At the r²SCAN level, a (001)-oriented surface of Ga5Pb (Cmmm, No. 65) shows a surface energy of 0.07 J/m2.
According to r²SCAN, a (001)-oriented surface of VCrMn4Co6B6 (Pmm2, No. 25) has a surface energy of 2.83 J/m2.
At the GGA-PBEsol level, a (211)-oriented surface of Mg3Rh4Al (Im-3m, No. 229) shows a surface energy of 2.12 J/m2.
According to r2SCAN+rVV10, a (203)-oriented surface of Li2MgSnSe4 (P2_1, No. 4) has a surface energy of 0.45 J/m2.
According to r²SCAN, a (10-10)-oriented surface of LuMn6Ge6 (P6/mmm, No. 191) has a surface energy of 1.43 J/m2.
At the r²SCAN level, a (02-21)-oriented surface of Cu3GeO4 (R3m, No. 160) shows a surface energy of 0.75 J/m2.
According to WC, a (110)-oriented surface of Zn2OS (I-42d, No. 122) (3.5 Å thin film) (remark: doubtful: it includes the strain energy of another functional's geometry) has a surface energy of 0.61 J/m2.
According to r²SCAN, a (001)-oriented surface of Hf4ZnN2 (Cmcm, No. 63) has a surface energy of 2.29 J/m2.
According to r2SCAN+rVV10, a (60-1)-oriented surface of Cu3Ga3Te4Se2 (C2, No. 5) has a surface energy of 0.56 J/m2.
At the r²SCAN level, the (311) surface of GaMo4Te4Se4 (F-43m) shows a surface energy of 0.50 J/m2.
According to GGA-PBEsol, the (110) surface of CaPtPdIn (F-43m) (4.7 Å film) has a surface energy of 0.65 J/m2.
According to r²SCAN, a (210)-oriented surface of Hf2TcZn (Fm-3m, No. 225) has a surface energy of 2.23 J/m2.
At the r²SCAN level, the (11-1) surface of PrAl3(BO3)4 (C2/c) (ending in O over 2 O) shows a surface energy of 0.95 J/m2.
At the r2SCAN+rVV10 level, the (-111) surface of C18H20N4NiO6 (P-1) (ending in 2 H over 2 H and HO) shows a surface energy of 0.22 J/m2.
According to r²SCAN, a (110)-oriented surface of ordered Ge0.25Si0.75 (P-4m2, No. 115) has a surface energy of 1.56 J/m2.
According to GGA-PBEsol, the (100) surface of SrSnS2 (Pmn21) (4.1 Å film) has a surface energy of 0.46 J/m2.
At the r2SCAN+U+rVV10 level, the (11-20) surface of CrBr3 (P63/mcm) shows a surface energy of 0.13 J/m2.
According to GGA-PBEsol, the (101) surface of Hf5N4 (I4/m) (11.5 Å film) has a surface energy of 2.49 J/m2.
According to r²SCAN, a (110)-oriented surface of CrMnAl (I4mm, No. 107) (outermost layer CrMnAl, subsurface CrMnAl) has a surface energy of 1.52 J/m2.
According to r²SCAN, a (01-11)-oriented surface of ordered In0.5Al1.5Te3 (P3_1, No. 144) (remark: may be polar) has a surface energy of 0.36 J/m2.
At the r2SCAN+rVV10 level, a (010)-oriented surface of K2CaSn2S4 (C2/m, No. 12) (8.1 Å thin film) shows a surface energy of 0.49 J/m2.
At the r2SCAN+rVV10 level, a (-111)-oriented surface of C12H36AgBiI12N4 (P-1, No. 2) (outermost layer H (out of C2NH), subsurface half a plane of C2H6I2, H, H, HI, C2N (out of C2NH) and C) shows a surface energy of 0.20 J/m2.
At the r²SCAN level, the (012) surface of CoSi (P21/c) (no spin) shows a surface energy of 2.15 J/m2.
According to EAM (force field), a (11-20)-oriented surface of Ti2AgAl3 (P3m1, No. 156) (8.7 Å thin film) has a surface energy of 1.20 J/m2.
At the r²SCAN level, the (701) surface of Cu5Sb4Te5 (Imm2) shows a surface energy of 0.31 J/m2.
At the GGA-PBEsol level, the (101) surface of K2RuCl4Br2 (I4/mmm) (11.4 Å film) shows a surface energy of 0.07 J/m2.
According to r2SCAN+rVV10, a (021)-oriented surface of Hg3TeS2 (Cc, No. 9) has a surface energy of 0.41 J/m2.
At the r²SCAN level, a (010)-oriented surface of ordered Sr0.5Ca0.5SnO3 (Pmn2_1, No. 31) (outermost layer 2 O, subsurface SrO) shows a surface energy of 1.43 J/m2.
At the r²SCAN level, a (10-10)-oriented surface of AcAg3Sc2O6 (P6_3/mcm, No. 193) shows a surface energy of 0.87 J/m2.
At the r²SCAN level, a (010)-oriented surface of HoNiAl2 (Cmcm, No. 63) (outermost layer Ho, subsurface 2 Al) shows a surface energy of 1.49 J/m2.
According to GGA-PBEsol, a (100)-oriented surface of CoSn (P2_13, No. 198) (treated as non-magnetic) has a surface energy of 1.19 J/m2.
According to r²SCAN, a (11-24)-oriented surface of NiAs-type TiSb (P6_3/mmc, No. 194) has a surface energy of 1.19 J/m2.